r²SCAN predicts that Nd<sub>3</sub>Ga (space group Pm-3m) has a mean Bader atomic volume of neodymium of 26.5 Å³ and a mean Bader atomic volume of gallium of 34.5 Å³.